Computed values

Calculations on Ag2CuGeSe4 [I-4, tetragonal] with GAM (remark: doubtful: it includes the strain energy of another functional's geometry) yield a formation energy per atom of -0.09 eV atom⁻¹.

With GGA-PBEsol, we obtain for Zr3Nb3Ir2 [R32, rhombohedral] a formation energy per atom of -0.43 eV atom⁻¹.

With r²SCAN, we obtain for SnGeSiN4 [Imma, orthorhombic] a formation energy per atom of -0.17 eV atom⁻¹.

Calculations on BaPtTe6 [P-1, triclinic] with r²SCAN yield a formation energy per atom of -0.51 eV atom⁻¹.

Calculations on CdBeSe2 [I-42d, tetragonal] with r2SCAN+rVV10 yield a formation energy per atom of -0.81 eV atom⁻¹.

With r²SCAN, we obtain for Ba2Ru3O8 [C2/m, monoclinic] a formation energy per atom of -1.78 eV atom⁻¹.

Calculations on Mn5Ni6Al [Immm, orthorhombic] with GGA-PBEsol yield a formation energy per atom of -0.08 eV atom⁻¹.

Calculations on C22H20N4O6 [P-1] with r2SCAN+rVV10 yield a formation energy per atom of -0.21 eV atom⁻¹.

Calculations on K2Se5 [C2/m] with r2SCAN+rVV10 yield a formation energy per atom of -0.70 eV atom⁻¹.

Calculations on AgMo2SbO8 [I-4, tetragonal] with r²SCAN yield a formation energy per atom of -1.68 eV atom⁻¹.

Calculations on ordered FeGa1.5Al2.5 [P2_1, monoclinic] with r²SCAN yield a formation energy per atom of -0.12 eV atom⁻¹.

With SevenNet-l3i5+D3(BJ) (machine-learned potential), we obtain for C12H10Cl2HgN2O4 [P-1] a formation energy per atom of -0.39 eV atom⁻¹.

Calculations on Cd4AgAl3 [P4/mmm, tetragonal] with HSE yield a formation energy per atom of 0.10 eV atom⁻¹.

Calculations on a configurationally random alloy of Lu0.75Ti0.25B2 [P6/mmm, hexagonal] with r²SCAN yield a formation energy per atom of -0.81 eV atom⁻¹.

Calculations on LaPtGe [I4_1md, tetragonal] with GGA-PBEsol yield a formation energy per atom of -1.09 eV atom⁻¹.

Calculations on WSi12P6 [R-3, rhombohedral] with r²SCAN yield a formation energy per atom of 0.13 eV atom⁻¹.

With r²SCAN, we obtain for TmPdAs [Pnma, orthorhombic] a formation energy per atom of -1.31 eV atom⁻¹.

Calculations on SrBi3O4Cl3 [I4mm, tetragonal] with r2SCAN+rVV10 yield a formation energy per atom of -1.84 eV atom⁻¹.

Calculations on PuO(AsO4) [C2/c] with r²SCAN yield a formation energy per atom of -2.13 eV atom⁻¹.

Calculations on CdMg2OTe2 [C222, orthorhombic] with GGA-PBEsol yield a formation energy per atom of -0.89 eV atom⁻¹.

With N12, we obtain for Li3H3As2 [Pm] a formation energy per atom of -0.14 eV atom⁻¹.

With vdW-DF2, we obtain for Sn5SiC2 [Pm] (remark: doubtful: it includes the strain energy of another functional's geometry) a formation energy per atom of 0.67 eV atom⁻¹.

Calculations on CaPtGa2 [Cmcm, orthorhombic] with r²SCAN yield a formation energy per atom of -0.85 eV atom⁻¹.

With r²SCAN, we obtain for Hf3NbRh2 [P4/mmm, tetragonal] a formation energy per atom of -0.62 eV atom⁻¹.